As1 O5 Sb1 (space group P2_12_12_1, orthorhombic)
functional: r²SCAN
remark: signs depend on the cell's orientation
NLO coefficient d14: 0.43 pm/V

N1 Ta2 (space group P-31m, trigonal), dilute-limit S incorporation
functional: r²SCAN
remark: it replaces N
solution energy at the solubility limit: 2.44 eV
solute relaxation volume: 11.0 Å³ per solute atom

Cd2 O7 P2 (space group P-1, triclinic), p-type conduction
functional: HSE06+SOC
Seebeck coefficient S at T = 300 K and doping concentration 1e+18 cm⁻³: 657 μV/K
Seebeck coefficient S at T = 300 K and doping concentration 1e+19 cm⁻³: 459 μV/K
Seebeck coefficient S at T = 300 K and doping concentration 1e+20 cm⁻³: 264 μV/K
Seebeck coefficient S at T = 300 K and doping concentration 1e+21 cm⁻³: 102 μV/K

Bi1 F4 Li1 (space group I4_1/a, tetragonal)
functional: HSE
calculated bandgap: 6.27 eV

LaZnCl5 (space group C2/c)
functional: r2SCAN+rVV10
convex hull distance ΔE_hull: 126 meV per atom
cohesive energy per atom: 3.91 eV per atom
mass density: 2.91 g/cm3

Hg1 In1 Lu1 (space group P6_3mc, hexagonal)
functional: r²SCAN
mean atomic volume: 23.9 A^3/atom

Ca2 In1 O6 Rh1(001) slab (space group P2_1/c, monoclinic), outermost layer O, subsurface O, InRh, O, O and O, from the bulk band edges
functional: HSE
VBM depth below vacuum: 6.63 eV

Ba2 K1 P5 (space group Cmc2_1, orthorhombic)
functional: r2SCAN+rVV10
m_e*: 0.72 m_0

F2 O1 Pt1 (space group Pca2_1, orthorhombic)
functional: r2SCAN+rVV10
∂E_g/∂p: 18.9 meV/GPa
calculated hydrostatic deformation potential of the gap (dE_g/dlnV): -1.29 eV
calculated V(∂E_g^dir/∂V): -1.53 eV
bulk modulus: 68.4 GPa

Ir1 Ru4 Ti5 (space group P4/mmm, tetragonal)
functional: r²SCAN
real part of the relative permittivity at 633 nm: 20
imaginary part of the dielectric function at 633 nm: 35

Ga3 La1 Ni1(100) slab (space group I-4m2, tetragonal), 6.3 Å thick film
functional: r²SCAN
average nearest-neighbour interatomic distance: 2.560 Å
vertical distance between the film's topmost and bottommost nuclei: 4.906 Å
shortest nearest-neighbor distance: 2.362 Å

Ga2 Sc2 Sn1 (space group P4/mbm, tetragonal)
functional: r²SCAN
Sc 3d electron count per atom (filled states): 1.9
occupied Sc 3d band center relative to the Fermi level: -1.83 eV
Ga 4s electron count per atom (filled states): 1.1
occupied Ga 4s band center relative to the Fermi level: -7.06 eV
Ga 4p electron count per atom (filled states): 2.5
occupied Ga 4p band center relative to the Fermi level: -3.19 eV

CaLa2Ir9 (space group R-3m)
functional: r²SCAN
plasma energy ħω_p: 3.16 eV
root mean square (RMS) electron velocity on the Fermi surface: 3.14 ×10⁵ m/s
ρ_0λ product: 16.4 ×10⁻¹⁶ Ω m²
min. plasma freq.: 2.96 eV
maximum plasma frequency: 3.25 eV
figure of merit ρλ along the optimal transport axis: 15.6 ×10⁻¹⁶ Ω m²

zinc-blende CdS, H interstitial (H_i)
functional: r2SCAN, against HSE06's band edges
defect donor level below the conduction band edge: 0.07 eV
energy separation between the deepest defect level and the nearest band edge: 0.07 eV
acceptor transition level relative to the valence band maximum: 2.04 eV
formation energy of interstitial H⁺ with the Fermi level at the valence band maximum: 0.16 eV

Cr4 Sc1 W1 (space group F-43m, cubic)
functional: r²SCAN
formation energy: 0.24 eV per atom

full-Heusler Co2FeIn
functional: HSE
compression modulus: 110 GPa

Al1 Ge1 Te3 (space group P-31m, trigonal), temperature: 300 K
functional: r2SCAN+rVV10
median free path of the heat carriers: 44 nm
median heat-carrier speed: 2.0 km/s
median relaxation time of heat-carrying phonons: 20 ps

alpha-Al2O3 (space group R-3c), C on O's site next to Si on Al's site
functional: PBE0
remark: C_O–Si_Al(+5) has rearranged away from the named sites; C_O–Si_Al(+5) may not be converged; the host may rearrange around C_O–Si_Al(+5); C_O(+4) may not be converged
binding energy of the complex for C_O⁴⁺ + Si_Al⁺ ⇌ (C_O–Si_Al)⁵⁺ (> 0 is attractive): -0.88 eV

Os(0001) on top of NbC(001) (rock salt structure)
functional: r2SCAN+rVV10
work of interfacial separation per unit area: 3.69 J/m2
interfacial work of adhesion (bounded above by 2γ of the metal): 3.69 J/m2
wetting angle: 89.3 degrees
interfacial distance: 1.27 Å

Al3 Cu2 Ir1 (space group P-3m1, trigonal)
functional: PET-MAD-S 1.6 (machine-learned potential)
lowest Γ-point phonon frequency excluding acoustic modes (imaginary reported as negative): 97.22 cm⁻¹

Al6 As1 P3 Sb2 (space group P3m1, trigonal)
functional: PET-MAD-S 1.6 (machine-learned potential)
Voigt–Reuss–Hill shear modulus: 37.15 GPa
E_VRH: 93.88 GPa
single-crystal elastic constant C11: 118.3 GPa
single-crystal elastic constant C12: 41.23 GPa
single-crystal elastic constant C13: 34.32 GPa
single-crystal elastic constant C33: 139.9 GPa

Mn4 Rh1 Ti5 (space group P4/mmm, tetragonal)
functional: r²SCAN
calculated bandgap: 0.00 eV

Ba1 P10 Si7 (space group P1, triclinic), temperature: 600 K
functional: r²SCAN
cubic anharmonicity of the forces at classical thermal amplitudes as a percentage of the harmonic term: 21
percent 4-phonon contribution to τ⁻¹ of heat-carrying phonons: 14
wave-like tunneling share of κ_L in percent: 12

monoclinic HfO2 (space group P2_1/c, monoclinic), N–S defect pair (NO–SO)
functional: HSE
remark: a level of N_O–S_O may be missing
binding energy of the complex for E_F = E_v + E_g/2 (> 0 is attractive): 0.27 eV
binding energy of the complex for n-type limit, E_F = E_c (> 0 is attractive): 0.01 eV
binding energy of the complex for neutral defects (> 0 is attractive): 0.64 eV